r2SCAN meta-GGA run on IrF3 (R-3c), at 300 K finished: κL along a = 23 W/m-K, lattice thermal conductivity along [010] = 23 W/m-K, lattice part of the thermal conductivity along c = 33 W/m-K
r2SCAN meta-GGA run on beta-AsBiO4, T = 300 K finished: lattice thermal conductivity = 2.6 W/m-K, phonon thermal conductivity of the isotopically pure crystal = 2.6 W/m-K, κ_lat (grain size 100 nm) = 2.1 W/m-K, lattice contribution to the thermal diffusivity = 1.0 mm²/s, isochoric heat capacity per unit volume = 2.49 MJ/(m³ K), heat-capacity-weighted phonon–phonon linewidth in per cent of frequency = 2.6